Formula	Symmetry	Method	Result
YSc5P6	C2/m	DFT (PBEsol)	volume of the unit cell 449.0 Å³; number of formula units Z 2
MoO₂(TeO₃)	P2₁/c, No. 14	r2SCAN+rVV10	volume of the unit cell 376.3 Å³; number of formula units Z 4; volume per atom 13.44 Å³